Computed values

DFT-PBEsol predicts that GaPt2Zr2As (I-42d, no. 122) has a unit cell volume of 463.9 Å³ and a number of formula units Z of 4.